Simulation summary

r2SCAN+rVV10 with HSE06 band edges run on BaAu2O4 (100) [I41/a] with an In (001) [I4/mmm] overlayer (remark: this method failed a lab check: a barrier's change between two metals on one substrate) finished: Schottky barrier to the conduction band = 0.22 eV, Schottky barrier to the valence band = 2.78 eV
DFT-r2SCAN run on GaCu2Sc8 in C2/m finished: theoretical band gap Eg = 0.00 eV
optB88-vdW run on Sn4SiGe3 in R3m, uniaxial [0001] strain of +0.75% finished: DOS near EF (about ±0.2 eV) = 0.111 states/eV per atom
DFT-PBEsol run on La2Ni2Al in Immm (remark: without LO-TO splitting) finished: highest Γ-point phonon frequency = 276 cm⁻¹
DFT-HSE06 run on NiWO4 in P21/c, (001) surface, 5.0 Å film finished: surface EA = 4.20 eV
r2SCAN+rVV10 with HSE06 band edges run on Sc2GeTe4 in C2/m, gallium atom occupying a germanium lattice site finished: acceptor ionization energy (-/0) = 0.18 eV, (-/0) CTL below the CBM = 0.62 eV
DFT-r2SCAN run on Cu4AuBi in F-43m finished: Bi 6p electron count per atom (filled states) = 3.5, normalized first moment of the occupied Bi 6p projected density of states about EF = -4.22 eV
r2SCAN+rVV10 run on InK2Cl3 in Pmmn finished: heat of formation = -1.84 eV atom⁻¹